At the r²SCAN level, CeHg$_{3}$ (P6$_{3}$/mmc) shows an energy above hull of 0.0 meV/atom, a cohesive energy of 1.78 eV/atom, a states at Fermi level of 0.68 per eV per atom, an unenhanced Sommerfeld coefficient of 6.40 mJ/(mol K²) and a density of 12.16 g/cm³.

According to r²SCAN, SrAu$_{2}$In$_{2}$ (Pnma) has an energy above hull of 0.0 meV/atom, a cohesive energy of 3.33 eV/atom, a states at Fermi level of 0.43 per eV per atom, an unenhanced Sommerfeld coefficient of 5.10 mJ/(mol K²), a density of 9.52 g/cm³ and a formation energy with spin-orbit coupling of -0.653 eV/atom.

At the r²SCAN level, Sr$_{6}$AgAu$_{5}$ (Cmmm) shows an energy above hull of 59 meV/atom, a cohesive energy of 3.24 eV/atom, a states at Fermi level of 0.72 per eV per atom, an unenhanced Sommerfeld coefficient of 20.3 mJ/(mol K²), a density of 8.04 g/cm³ and a formation energy with spin-orbit coupling of -0.671 eV/atom.

At the r²SCAN level, SrPt$_{2}$SbAs (P4/nmm) shows an energy above hull of 14 meV/atom, a cohesive energy of 4.59 eV/atom, a states at Fermi level of 0.53 per eV per atom, an unenhanced Sommerfeld coefficient of 6.25 mJ/(mol K²), a density of 10.32 g/cm³ and a formation energy with spin-orbit coupling of -0.851 eV/atom.